Computed values

| Formula | Space group | System | Method | Remark | Result |
|---|---|---|---|---|---|
| FeRhCoGa | F-43m, no. 216 | - | PBEsol+DMFT | - | largest lasting moment of a d shell in the paramagnet 2.808 μB; largest instantaneous moment of a d shell 2.965 μB |
| LiFeO3 | Pnna, no. 52 | - | PBEsol+DMFT | not the ground state | largest lasting moment of a d shell in the paramagnet 2.801 μB; largest instantaneous moment of a d shell 3.074 μB |
| KNbS2 | P-6m2, no. 187 | - | PBEsol+DMFT | - | largest lasting moment of a d shell in the paramagnet 0.028 μB; largest instantaneous moment of a d shell 1.656 μB |
| NbW2B6 | R-3m, no. 166 | - | PBEsol+DMFT | - | largest lasting moment of a d shell in the paramagnet 0.000 μB; largest instantaneous moment of a d shell 1.672 μB; mass enhancement of the quasiparticles 1.021 |
| CrNiPd6 | P4/mmm | - | PBEsol+DMFT | not the ground state | largest lasting moment of a d shell in the paramagnet 4.136 μB; largest instantaneous moment of a d shell 4.255 μB |
| TaCo2 | Fd-3m, no. 227 | -1.5% biaxial strain parallel to (001) | PBEsol+DMFT | - | largest lasting moment of a d shell in the paramagnet 0.217 μB; largest instantaneous moment of a d shell 1.471 μB; mass enhancement of the quasiparticles 1.351 |
| ZrCo6P4 | P-6m2, no. 187 | +1.2% biaxial strain parallel to (10-10) | PBEsol+DMFT | - | largest lasting moment of a d shell in the paramagnet 0.201 μB; largest instantaneous moment of a d shell 1.385 μB; mass enhancement of the quasiparticles 1.393 |
| Co7In | Fm-3m | - | PBEsol+DMFT | - | largest lasting moment of a d shell in the paramagnet 0.823 μB; largest instantaneous moment of a d shell 1.667 μB; mass enhancement of the quasiparticles 2.298 |